Computed values

Compound & Symmetry & Functional & Net magnetic moment [μB/formula unit] \\
\hline
Al₂BaF₂Ge₂Mg₃O₁₀ & C2 & HSE06 & 0.00 \\
KIO & Cmcm & r2SCAN+rVV10 & 0.00 \\
B₃Cr₂ & Cmcm & PBEsol & 0.00 \\
CaK₄P₁₄ & P1 & r2SCAN & 0.00 \\